{"compound": "cubic Fe6CuAlC (311)", "space_group": "F-43m, cubic", "method": "r²SCAN", "surface energy [J m-2]": 2.2}
{"compound": "tetragonal MnRh4 (121)", "space_group": "I4/m, tetragonal", "method": "r²SCAN", "surface energy [J m-2]": 2.1}
{"compound": "triclinic Cu2InAlSeS3 (10-1)", "space_group": "P1, triclinic", "method": "r2SCAN+rVV10", "surface energy [J m-2]": 0.7}
{"compound": "A15 Nb3Rh (111)", "system": "terminated by half a plane of Rh over 3 Nb", "method": "r²SCAN", "surface energy [J m-2]": 2.6}